DFT results

[r2SCAN meta-GGA] Ga(IO3)3 (space group P63): elastic constant (C11) = 80.0 GPa, elastic constant (C12) = 23.6 GPa, elastic constant (C13) = 29.2 GPa, elastic constant (C33) = 36.2 GPa, elastic constant (C44) = 23.1 GPa
[r2SCAN meta-GGA] LuCuB5O10 (space group Ibam): elastic constant (C44) = 145 GPa, elastic constant (C55) = 35.2 GPa, elastic constant (C66) = 21.8 GPa
[r²SCAN+rVV10] PdVSe4 (space group Cm): elastic constant (C44) = 34.7 GPa, elastic constant (C55) = 8.2 GPa, elastic constant (C66) = 9.6 GPa, elastic constant (C15) = 1.8 GPa, elastic constant (C25) = -3.6 GPa, elastic constant (C35) = -14.5 GPa
[r²SCAN+rVV10] Sr2Mg2As3 (space group C2/m): elastic constant (C11) = 103 GPa, elastic constant (C12) = 23.5 GPa, elastic constant (C13) = 22.5 GPa, elastic constant (C22) = 103 GPa, elastic constant (C23) = 31.4 GPa, elastic constant (C33) = 95.8 GPa
[r²SCAN+U] Na2Fe(SO4)2·4H2O (space group P21/c): elastic constant (C11) = 58.5 GPa, elastic constant (C12) = 25.9 GPa, elastic constant (C13) = 28.3 GPa, elastic constant (C22) = 56.8 GPa, elastic constant (C23) = 19.5 GPa, elastic constant (C33) = 73.6 GPa
[r2SCAN meta-GGA] Sc2Pd5Ga (space group Pbam): elastic constant (C11) = 205 GPa, elastic constant (C12) = 114 GPa, elastic constant (C13) = 126 GPa, elastic constant (C22) = 206 GPa, elastic constant (C23) = 142 GPa, elastic constant (C33) = 180 GPa
[r2SCAN meta-GGA] Sc3CoAu2 (space group P4/mmm): elastic constant (C11) = 158 GPa, elastic constant (C12) = 73.9 GPa, elastic constant (C13) = 92.5 GPa, elastic constant (C33) = 164 GPa, elastic constant (C44) = 55.3 GPa, elastic constant (C66) = 49.8 GPa
[r²SCAN+U] MnSb3(PO4)6 (space group P1): elastic constant (C24) = -9.8 GPa, elastic constant (C25) = -7.0 GPa, elastic constant (C26) = -7.2 GPa, elastic constant (C34) = 4.3 GPa, elastic constant (C35) = -1.9 GPa, elastic constant (C36) = -0.2 GPa
[r2SCAN meta-GGA] BaGeB2Se6 (space group P1): elastic constant (C11) = 91.6 GPa, elastic constant (C12) = 15.5 GPa, elastic constant (C13) = 22.2 GPa, elastic constant (C22) = 84.8 GPa, elastic constant (C23) = 12.9 GPa, elastic constant (C33) = 73.4 GPa
[r2SCAN meta-GGA] Bi3AlMo2O12 (space group C2/c): elastic constant (C46) = -1.4 GPa
[r2SCAN meta-GGA] Y3ScS6 (space group R-3): elastic constant (C15) = 4.5 GPa
[r2SCAN meta-GGA] Ba2YScO5 (space group Cmc21): elastic constant (C44) = 52.2 GPa, elastic constant (C55) = 29.8 GPa, elastic constant (C66) = 57.9 GPa